Crystal, Space group, Method, Result
CaLaO2, "R-3m, no. 166", r²SCANh, "unit cell volume (hexagonal axes, 12 atoms) 184.2 Å³; volume per atom 15.35 Å³"
In2Ga2As3P, "P3m1, no. 156", PBE, unit cell volume 209.1 Å³; number of formula units Z 1; volume per atom 26.14 Å³
Ti6CN5, Cmmm, r²SCAN, unit cell volume 229.8 Å³; number of atoms in the cell 24; volume per atom 9.577 Å³
Hf2MoCu, "Fm-3m, no. 225", r²SCAN, unit cell volume 277.5 Å³; number of formula units Z 4
MgGe(PO4)2, "C2/m, no. 12", r²SCAN, unit cell volume 251.0 Å³; number of formula units Z 2
AlNiPt2, P4/mmm, PET-OMat-S (machine-learned potential), unit cell volume (4 atoms) 55.24 Å³
Ca3CdO4, "Cmmm, no. 65", r²SCANh, unit cell volume (16 atoms) 215.5 Å³
K3AlH6, "P2_1/c, no. 14", HSEsol, unit cell volume (20 atoms) 297.4 Å³